At the optB86b-vdW level, rhombohedral barium lead telluride (Ba$_5$Pb$_2$Te$_4$) (No. 166) shows a ρ$_{calc}$ of 5.93 g/cc, an E$_{compound}$ − E$_{competing}$ phases of 8 meV per atom and an electronic DOS g(E$_F$) of 0.04 per eV per atom.
At the r²SCAN+rVV10 level, orthorhombic gold indium tin selenide (AuInSnSe$_3$) (No. 63) shows a splitting of the top two valence bands of 0.39 eV.
At the Boltzmann equation in r²SCAN+rVV10 level, zinc-blende AlP (F-43m) (temperature: 300) shows an average lattice thermal conductivity at room temperature (r2SCAN+rVV10) of 105.7 W/m-K, a lattice thermal conductivity along the least conductive direction at room temperature (BTE, r2SCAN) of 105.66 W/m-K, an anisotropy factor κ$_{lat}$(max)/κ$_{lat}$(min) at room temperature from the BTE with the r2SCAN meta-GGA of 1.00, a mean phonon Γ/ω at room temperature (r2SCAN BTE) of 0.30 % and a Wigner coherence term as a fraction of the total lattice thermal conductivity at room temperature (r2SCAN, Boltzmann transport) of 0.00 %. In experiments on it, the thermal conductivity is 92 W/(m K) (cubic).
According to r²SCAN, cubic magnesium indium nitride (Mg$_6$In$_2$N) (No. 225) (remark: without LO-TO splitting) has a top zone-centre optical mode of 442 cm^-1.